First-principles data

Crystal, Space group, Functional, Result
Ag2 Ge1 Mg1 S4, "I4̄2m, No. 121", HSE, volume of the unit cell (Z = 2) 360.3 Å³; volume per atom 22.52 Å³
rubidium indium rhodium oxide Rb₃In₃RhO₈, "R3̄m, No. 166", r²SCAN, volume of the conventional unit cell (hexagonal axes) 715.1 Å³; number of atoms in the cell 45
hafnium vanadium nitride Hf₂VN₃, "P2₁/m, No. 11", PET-OMat-S (machine-learned potential), unit cell volume 130.6 Å³; number of formula units Z 2
lithium lutetium oxide LiLuO₂, "P2₁/c, No. 14", r²SCAN, volume of the unit cell 167.4 Å³; number of formula units Z 4
Ba₃Ge₂C₆H₃, "R3m, No. 160", GGA-PBEsol, "conventional cell volume (hexagonal axes, Z = 3) 664.9 Å³"
PdSe2Br2Cl4, P-1, HSE06+D3, conventional cell volume (9 atoms) 271.3 Å³
vacancy-ordered double perovskite cesium hafnium iodide, -, HSEsol, conventional cell volume (36 atoms) 1554 Å³; volume per atom 43.16 Å³
intermetallic MnNiCu, "P4mm, No. 99", r²SCAN, volume of the conventional unit cell (Z = 2) 72.78 Å³
C3 Ge1 Si2, "P3m1, No. 156", rev-vdW-DF2, volume of the unit cell (6 atoms) 70.10 Å³
bismuth iron cobalt oxide BiFe₂CoO₆, "P2₁/c, No. 14", PBE+U, volume of the conventional unit cell 243.2 Å³; number of atoms in the cell 20; volume per atom 12.16 Å³
KBiClF7, C2/m, r²SCAN, unit cell volume (40 atoms) 741.2 Å³
vanadium silicide VSi, "Fm3̄m, No. 225", AM05, unit cell volume 112.5 Å³; number of atoms in the cell 8
Na1 Sb2 Te4 Tl1, "C2/m, No. 12", PET-OMAD-S (machine-learned potential), unit cell volume (Z = 2) 507.1 Å³
lithium orthovanadate, "Cmcm, No. 63", r²SCAN+U, volume of the conventional unit cell 348.2 Å³; number of atoms in the cell 32
nickel manganese selenide NiMnSe₂, "Pmc2₁, No. 26", r²SCAN+rVV10, volume of the conventional unit cell (Z = 2) 175.2 Å³
sodium gallium vanadium oxide NaGaVO₄, "I4̄, No. 82", r²SCAN, unit cell volume (14 atoms) 209.7 Å³